DFT results

YbCuGe (P63/mmc); PBEsol; volume of the conventional unit cell: 105.6 Å³; number of formula units Z: 2
Al₂CuAg₂Ir (P4̄m2, no. 115); revPBE; volume of the conventional unit cell (6 atoms): 111.6 Å³
SnCaO₂ (P4mm, no. 99); rVV10; volume of the conventional unit cell: 71.98 Å³; number of atoms in the cell: 4; volume per atom: 18.00 Å³
AlLi₃P₂ (Ibam, no. 72); HSE06; volume of the conventional unit cell: 388.2 Å³; number of formula units Z: 4; volume per atom: 16.18 Å³
SnMoNb₆ (Pm3̄, no. 200); optB88-vdW; volume of the conventional unit cell: 146.9 Å³; number of formula units Z: 1
CoSc₃C₄ (Immm, no. 71); r2SCAN; volume of the conventional unit cell (Z = 2): 176.8 Å³
LaSr₂Cl₇ (P2₁/m, no. 11); r2SCAN+rVV10; volume of the conventional unit cell (Z = 2): 629.4 Å³
GeSiO4 (P63mc); MACE-MPA-0 (machine-learned potential); volume of the conventional unit cell: 230.4 Å³; number of formula units Z: 2
Mn2Co21B6 (Fm-3m); r2SCAN (remark: doubtful); volume of the conventional unit cell: 1127 Å³; number of atoms in the cell: 116
Mo₉H₁₁ (R3̄m, no. 166); r2SCAN; volume of the conventional unit cell (hexagonal axes, Z = 3): 492.6 Å³
ScAl3N4 (Cc); PBE; volume of the conventional unit cell: 369.9 Å³; number of atoms in the cell: 32; volume per atom: 11.56 Å³
TaGe (F4̄3m, no. 216); r2SCAN; volume of the conventional unit cell (Z = 4): 196.4 Å³; volume per atom: 24.55 Å³
MoMn2AlB4 (Pmmm); r2SCAN; volume of the conventional unit cell (Z = 1): 74.16 Å³
Al₃Sb₂P (Cmc2₁, no. 36); MACE-MPA-0 (machine-learned potential); volume of the conventional unit cell: 630.5 Å³; number of formula units Z: 4
AuPdZr₄ (P4/mmm, no. 123); r2SCAN; volume of the conventional unit cell: 123.5 Å³; number of formula units Z: 1
ZrHfCN (P3m1, no. 156); SevenNet-l3i5 (machine-learned potential); volume of the conventional unit cell (Z = 1): 50.40 Å³